First-principles data

formula; space group; system; theory; result
LaCuSi₃; I4mm; -; r²SCAN; lowest zone-center optical phonon frequency (negative if imaginary) 112.5 1/cm
Au₂O₃; Fdd2; native O interstitial, in equilibrium with the competing phases the host would decompose into; r2SCAN with HSE06 band edges; "ΔEf(q = +1) with the Fermi energy at the VBM 1.36 eV; ΔEf(q = 0) with the Fermi energy at the VBM 1.73 eV"